Calculated properties

Crystal & Space group & Functional & Remark & Result \\
\hline
tetragonal Na$_3$SbS$_4$ & P$\bar{4}$2$_1$c, no. 114 & r2SCAN & - & unit cell volume (16 atoms) 373.3 Å³ \\
B1 Lu1 O3 & P$\bar{6}$2c, no. 190 & r2SCAN & - & volume of the unit cell 245.0 Å³; number of formula units Z 4; volume per atom 12.25 Å³ \\
Cr3 N1 & P$\bar{6}$m2, no. 187 & r2SCAN-L & doubtful & unit cell volume (4 atoms) 39.87 Å³ \\
Cu1 I1 O2 Sr2 & R$\bar{3}$m, no. 166 & r2SCAN & - & unit-cell volume (hexagonal axes) 433.1 Å³; number of atoms in the cell 18 \\
Al2 Ni1 Ru1 & P4/mmm, no. 123 & PET-OMat-S (machine-learned potential) & - & cell volume V (Z = 1) 51.46 Å³ \\
Ga4 N3 P1 & P3m1, no. 156 & BEEF-vdW & - & unit-cell volume (Z = 1) 111.4 Å³ \\
Al3 B1 P4 & P$\bar{4}$m2, no. 115 & GFN1-xTB (tight binding) & - & cell volume V (8 atoms) 152.2 Å³; volume per atom 19.02 Å³ \\
α-cristobalite SiO2 & P41212 & r2SCAN+rVV10 & - & unit cell volume 161.8 Å³; number of atoms in the cell 12 \\
Co2 Ge3 Hf3 W1 & Amm2, no. 38 & HSE06 & - & volume of the unit cell 281.3 Å³; number of atoms in the cell 18; volume per atom 15.63 Å³ \\
Nb & Cccm & r2SCAN+SOC & - & unit cell volume (12 atoms) 222.1 Å³; volume per atom 18.51 Å³ \\
Ga2Al2N3P & Pmm2 & rev-vdW-DF2 & - & cell volume V (8 atoms) 105.1 Å³ \\
Pb3Sn2ZnS6 & P4mm & PET-OMat-S (machine-learned potential) & - & volume of the conventional unit cell 304.0 Å³; number of formula units Z 1; volume per atom 25.33 Å³ \\